Formula  Symmetry  Method  Result
YZrZn10  Pmmm  r²SCAN  n(Y 4d) per atom summed over filled states 2.8; mean energy of the filled yttrium 4d states measured from the Fermi level -2.26 eV; n(Zr 4d) per atom summed over filled states 3.8; mean energy of the filled zirconium 4d states measured from the Fermi level -1.78 eV; n(Zn 3d) per atom summed over filled states 10; mean energy of the filled zinc 3d states measured from the Fermi level -7.83 eV
Nb₂PdPt₃  Pmm2  r²SCAN  n(Nb 4d) per atom summed over filled states 4.1; mean energy of the filled niobium 4d states measured from the Fermi level -2.85 eV; n(Pd 4d) per atom summed over filled states 9.2; mean energy of the filled palladium 4d states measured from the Fermi level -3.40 eV; n(Pt 5d) per atom summed over filled states 8.9; mean energy of the filled platinum 5d states measured from the Fermi level -3.76 eV
La₄MgRu  F-43m  r²SCAN  n(La 5d) per atom summed over filled states 2.3; mean energy of the filled lanthanum 5d states measured from the Fermi level -1.33 eV; n(La 4f) per atom summed over filled states 0.1; mean energy of the filled lanthanum 4f states measured from the Fermi level -1.23 eV; n(Ru 4d) per atom summed over filled states 7.4; mean energy of the filled ruthenium 4d states measured from the Fermi level -2.03 eV
Pt₉Al₂Sb  P4/mmm  r²SCAN  n(Pt 5d) per atom summed over filled states 9.0; mean energy of the filled platinum 5d states measured from the Fermi level -3.68 eV; n(Al 3p) per atom summed over filled states 2.1; mean energy of the filled aluminum 3p states measured from the Fermi level -5.22 eV; n(Sb 5s) per atom summed over filled states 1.7; mean energy of the filled antimony 5s states measured from the Fermi level -10.35 eV
Y2Hf4Al3N3  C2/c  r²SCAN  n(Y 4d) per atom summed over filled states 1.9; mean energy of the filled yttrium 4d states measured from the Fermi level -2.57 eV; n(Hf 5d) per atom summed over filled states 2.7; mean energy of the filled hafnium 5d states measured from the Fermi level -3.02 eV; n(Al 3p) per atom summed over filled states 2.4; mean energy of the filled aluminum 3p states measured from the Fermi level -2.87 eV
K₄Au₂BiAs  Amm2  r2SCAN+rVV10  n(Bi 6p) per atom summed over filled states 4.4; Bi 6p-band center vs. VBM (occupied states) -1.33 eV; n(As 4s) per atom summed over filled states 1.8; As 4s-band center vs. VBM (occupied states) -9.98 eV; n(As 4p) per atom summed over filled states 4.4; As 4p-band center vs. VBM (occupied states) -1.59 eV
ordered Ba₁.₅Sr₁.₅SbN  P6₃/mmc  r2SCAN+rVV10  n(N 2p) per atom summed over filled states 4.8; N 2p-band center vs. VBM (occupied states) -1.18 eV
Ba₂Ga₃Te₆O₁₆F₅  P4/mbm  r²SCAN  n(F 2p) per atom summed over filled states 5.6; F 2p-band center vs. VBM (occupied states) -3.32 eV
Sr2GaSbO6  P21/c  r²SCAN  n(Sb 5p) per atom summed over filled states 1.1; Sb 5p-band center vs. VBM (occupied states) -4.61 eV; n(O 2p) per atom summed over filled states 5.2; O 2p-band center vs. VBM (occupied states) -1.98 eV
Sc2ZrZnC  P4/mmm  r²SCAN  n(Sc 3d) per atom summed over filled states 1.8; mean energy of the filled scandium 3d states measured from the Fermi level -1.54 eV; n(Zr 4d) per atom summed over filled states 3.1; mean energy of the filled zirconium 4d states measured from the Fermi level -1.60 eV; n(Zn 3d) per atom summed over filled states 9.9; mean energy of the filled zinc 3d states measured from the Fermi level -6.29 eV
C18H14AuCl2PS  P-1  r2SCAN+rVV10  n(S 3p) per atom summed over filled states 4.4; S 3p-band center vs. VBM (occupied states) -2.18 eV; n(Cl 3p) per atom summed over filled states 5.5; Cl 3p-band center vs. VBM (occupied states) -1.23 eV
Cs₅Ce₂Cl₁₂  C2/m  r2SCAN+U  n(Cs 5p) per atom summed over filled states 6.0; mean energy of the filled cesium 5p states measured from the Fermi level -7.20 eV; n(Ce 5d) per atom summed over filled states 1.8; n(Ce 4f) per atom summed over filled states 1.0; mean energy of the filled cerium 4f states measured from the Fermi level -0.78 eV; n(Cl 3p) per atom summed over filled states 5.5